{"formula": "GaAl4B3N8", "sg": "Cm", "case": "neutral N vacancy (site 3 of 8), 32-atom cell", "xc": "HSE06 hybrid DFT", "average outward breathing displacement of the defect's nearest neighbours [Å]": -0.085, "maximum host-atom displacement [Å]": 0.149}
{"formula": "Ho2SiO4Se", "sg": "#57", "xc": "r2SCAN meta-GGA", "Ho phonon band center [cm⁻¹]": 123, "Si phonon band center [cm⁻¹]": 591, "O phonon band center [cm⁻¹]": 493, "Se phonon band center [cm⁻¹]": 142}
{"formula": "CsKNa2Se2", "sg": "#11", "xc": "MACE-MPA-0 (machine-learned potential)", "ΔE_f [eV atom⁻¹]": -1.11}
{"formula": "sillenite Bi12SiO20", "case": "wavelength: 248, thickness: 2000, diameter: 50, bias: 3, gap: HSE06, bands: semilocal, permittivity: 56", "xc": "HSE06, with r²SCAN's spin-orbit correction", "remark": "with an input set by hand", "calculated photodiode E_g [eV]": 3.31}